Crystal; Symmetry; Theory; Cell volume V [Å³]; Number of atoms in the cell
tetragonal CaNiN; P42/mmc; r²SCAN; 87.42; 6